Calculated properties

trigonal Br2 S1 Sr2 in P-3m1, No. 164
functional: r²SCAN+rVV10
volume of the unit cell: 161.6 Å³
number of atoms in the cell: 5

orthorhombic C5 Si1 Sn2 in Pmm2, No. 25
functional: GGA-PBEsol
volume of the unit cell: 100.4 Å³
number of atoms in the cell: 8

orthorhombic As1 Fe1 Ge1 in Pmn2_1, No. 31
functional: r²SCAN
volume of the unit cell: 96.12 Å³
number of formula units Z: 2

triclinic Na1 Nb1 O7 Sc1 V1 in P1, No. 1
functional: PET-OMat-S (machine-learned potential)
volume of the unit cell (11 atoms): 160.2 Å³

WC-type TaC in P-6m2, No. 187
functional: GGA-PBE
volume of the unit cell: 23.23 Å³
number of formula units Z: 1

trigonal S4 Se4 Sn3 Ti1 in P3m1, No. 156
functional: PBE+D3(BJ)
volume of the unit cell (12 atoms): 278.0 Å³

monoclinic wolframite ScNbO4
functional: BLYP
volume of the unit cell: 146.9 Å³
number of formula units Z: 2

Ti8Ir2AgAu in I4/mmm
functional: GGA-PBEsol
volume of the unit cell (24 atoms): 378.8 Å³

trigonal Co1 Ni2 Si5 W1 in P3m1, No. 156
functional: GGA-PBEsol
volume of the unit cell (Z = 1): 119.5 Å³

hexagonal Br5 Tl3 V1 in P6_3/mcm, No. 193
functional: r²SCAN+U
volume of the unit cell (Z = 2): 553.3 Å³

orthorhombic La1 Na1 Ni2 O4 in Amm2, No. 38
functional: MACE-MPA-0 (machine-learned potential)
volume of the unit cell (Z = 2): 226.2 Å³

MgCdCu2O4 in P3m1
functional: GGA-PBEsol
volume of the unit cell: 96.07 Å³
number of formula units Z: 1

ScInN2 in Pmn21
functional: PET-MAD-S 1.6 (machine-learned potential)
volume of the unit cell: 120.7 Å³
number of formula units Z: 2

SrCaLaSbO6 in P-1
functional: r²SCAN
volume of the unit cell (Z = 2): 291.4 Å³
volume per atom: 14.57 Å³

rhombohedral Li6 O6 W1 in R-3, No. 148
functional: HSE
volume of the unit cell (hexagonal axes, 39 atoms): 369.2 Å³
volume per atom: 9.466 Å³

tetragonal Be1 P4 Si2 Zn1 in I-4, No. 82
functional: LAK
volume of the unit cell: 290.7 Å³
number of formula units Z: 2

AgCu7Sb8F48 in Fm-3m
functional: r²SCAN
volume of the unit cell (256 atoms): 4316 Å³

monoclinic C1 Ge1 Si4 Sn2 in Cm, No. 8
functional: GGA-PBEsol
volume of the unit cell (Z = 2): 331.0 Å³

MnFePdNi5 in Amm2
functional: MACE-MPA-0 (machine-learned potential)
volume of the unit cell (Z = 2): 191.4 Å³

Ca5La in Amm2
functional: r²SCAN
volume of the unit cell: 508.0 Å³
number of atoms in the cell: 12

tetragonal I5 P1 in P4/nmm, No. 129
functional: rev-vdW-DF2
volume of the unit cell: 467.9 Å³
number of formula units Z: 2

triclinic Ba1 C2 W1 in P1, No. 1
functional: r²SCAN+rVV10
volume of the unit cell (Z = 8): 601.6 Å³

monoclinic Br6 Cu2 Sn1 in C2/m, No. 12
functional: r²SCAN+rVV10
volume of the unit cell: 504.9 Å³
number of atoms in the cell: 18
volume per atom: 28.05 Å³

orthorhombic Ge7 Sn1 in Pmm2, No. 25
functional: GGA-PBEsol
volume of the unit cell: 194.5 Å³
number of formula units Z: 1